Simulation summary

When IrIn$_{2}$ (Fddd, No. 70) is calculated with PBEsol + spin-orbit coupling, the dimensionless electron–phonon coupling (EPC) strength λ is 0.66, the relative contribution of the three lowest phonon branches to λ is 20 %, the superconducting T$_{c}$ is 2.1 K, the anisotropic T$_{c}$ is 2.2 K, the Tc (McMillan) is 2.3 K and the superconducting transition temperature from the Allen–Dynes formula is 2.4 K.